DFT-PBE gives cubic LiNaS (F-43m, cubic) an orientation-averaged linear thermal expansion coefficient α_L(300 K) of 31.88 ppm/K, an isobaric heat capacity C_p at T = 300 K of 71.70 J/(mol K) and a S(298.15 K) of 85.86 J/(mol K).